DFT results

Task: estimate the r²SCAN+rVV10 with HSE06 band edges result for a Re dopant on a W site in tungsten molybdenum selenide (W₂MoSe₆) [P6̄m2] (in the growth limit that most favours this defect).
Answer: formation energy at the VBM for charge state +1 -0.07 eV and formation energy at the VBM for charge state -1 2.43 eV

Task: estimate the r²SCAN with HSE06 band edges result for a Si dopant on an Al site in celsian-type Al₂BaGe₂O₈ (Wyckoff position 8f (0.08, 0.13, 0.53), at the chemical potential limit most favorable to the defect).
Answer: formation energy at the VBM for charge state +1 -3.29 eV and formation energy at the VBM for charge state -1 7.19 eV

Task: estimate the r²SCAN with HSE06 band edges result for a missing S atom in P₂S₆Sr₂ [P2₁/c] (4e site at (0.36, 0.5, 0.26), most favorable growth conditions for the defect) (remark: further charges may be stable).
Answer: formation energy at the VBM for charge state +2 -0.50 eV, formation energy at the VBM for charge state +1 -0.17 eV and formation energy at the VBM for charge state 0 0.63 eV

Q: What does r²SCAN with HSE06 band edges give for interstitial Zr in hafnium zirconium oxide (HfZr₃O₈) [I4̄2m] (in the growth limit that most favours this defect) (remark: further charges may be stable)?
A: The formation energy at the VBM for charge state +4 is -11.82 eV, the formation energy at the VBM for charge state +3 is -8.16 eV, the formation energy at the VBM for charge state +2 is -4.57 eV, the formation energy at the VBM for charge state +1 is -0.50 eV and the formation energy at the VBM for charge state 0 is 3.74 eV.